crystal  space group  system  functional  cleaving energy [J m⁻²]
SnGeSe2  P21/m, no. 11  2D form, 2 layers  rev-vdW-DF2  0.45
HfNCl  Pmmn, no. 59  2D form, 2 layers  optB88-vdW  0.33